r2SCAN+rVV10 run on BiSbS3 (Pnma) finished: field gradient Vzz (Bi) = 14.8 ×10²¹ V/m², field gradient's asymmetry (Bi) = 0.56, quadrupole coupling size (Bi) = 151 MHz, highest NQR line (Bi) = 24.5 MHz, field gradient Vzz (Sb) = -22.6 ×10²¹ V/m², field gradient's asymmetry (Sb) = 0.03
r2SCAN+rVV10 run on La2Ge2Bi (P4/mbm, no. 127) finished: field gradient Vzz (La) = 10.8 ×10²¹ V/m², field gradient's asymmetry (La) = 0.54, quadrupole coupling size (La) = 53.8 MHz, highest NQR line (La) = 11.2 MHz, field gradient Vzz (Ge) = -14.2 ×10²¹ V/m², field gradient's asymmetry (Ge) = 0.19
r2SCAN meta-GGA run on NiPdPtAl (I-4m2) finished: field gradient Vzz (Pd) = -2.50 ×10²¹ V/m²
r2SCAN meta-GGA run on La2Pt6AlGe (C2/m, no. 12) finished: field gradient Vzz (La) = -2.54 ×10²¹ V/m², field gradient's asymmetry (La) = 0.18, quadrupole coupling size (La) = 12.6 MHz, highest NQR line (La) = 2.70 MHz, field gradient Vzz (Al) = -3.63 ×10²¹ V/m², field gradient's asymmetry (Al) = 0.18
r2SCAN+rVV10 run on tetragonal K2TeBr6 finished: field gradient Vzz (K) = 1.23 ×10²¹ V/m², field gradient's asymmetry (K) = 0.51, quadrupole coupling size (K) = 1.80 MHz, highest NQR line (K) = 0.937 MHz, field gradient Vzz (Te) = 2.21 ×10²¹ V/m², field gradient's asymmetry (Te) = 0.00
r2SCAN meta-GGA run on HfZr2InB (P4/mmm, no. 123) finished: field gradient Vzz (Hf) = -62.6 ×10²¹ V/m², field gradient's asymmetry (Hf) = 0.00, quadrupole coupling size (Hf) = 5100 MHz, highest NQR line (Hf) = 1093 MHz, field gradient Vzz (Zr) = -25.0 ×10²¹ V/m², field gradient's asymmetry (Zr) = 0.03
r2SCAN meta-GGA run on ZrSb (P213) finished: field gradient Vzz (Zr) = 2.97 ×10²¹ V/m², field gradient's asymmetry (Zr) = 0.00, quadrupole coupling size (Zr) = 12.7 MHz, highest NQR line (Zr) = 3.80 MHz, field gradient Vzz (Sb) = -5.12 ×10²¹ V/m², field gradient's asymmetry (Sb) = 0.00
r2SCAN meta-GGA run on LaMg5Ir2 (Immm, no. 71) finished: field gradient Vzz (La) = 13.4 ×10²¹ V/m², quadrupole coupling size (La) = 66.5 MHz, highest NQR line (La) = 14.1 MHz
r2SCAN meta-GGA run on Mo2Ga (I4/mmm, no. 139) finished: field gradient Vzz (Mo) = -5.49 ×10²¹ V/m², field gradient's asymmetry (Mo) = 0.00, quadrupole coupling size (Mo) = 2.92 MHz, highest NQR line (Mo) = 0.876 MHz, field gradient Vzz (Ga) = -4.82 ×10²¹ V/m², field gradient's asymmetry (Ga) = 0.00
r2SCAN meta-GGA run on LaMgPdGe2 (I-4m2) finished: field gradient Vzz (La) = 3.67 ×10²¹ V/m², field gradient's asymmetry (La) = 0.00, quadrupole coupling size (La) = 18.3 MHz, highest NQR line (La) = 3.92 MHz, field gradient Vzz (Mg) = -0.46 ×10²¹ V/m², field gradient's asymmetry (Mg) = 0.00
r2SCAN+rVV10 run on K2TiPo3 (C2/c, no. 15) finished: field gradient Vzz (K) = 1.44 ×10²¹ V/m², field gradient's asymmetry (K) = 0.22, quadrupole coupling size (K) = 2.10 MHz, highest NQR line (K) = 1.06 MHz, field gradient Vzz (Ti) = 1.06 ×10²¹ V/m², field gradient's asymmetry (Ti) = 0.09
r2SCAN meta-GGA run on SrAuSi2 (P21/m, no. 11) finished: field gradient Vzz (Sr) = 1.95 ×10²¹ V/m², field gradient's asymmetry (Sr) = 0.42, quadrupole coupling size (Sr) = 14.4 MHz, highest NQR line (Sr) = 2.37 MHz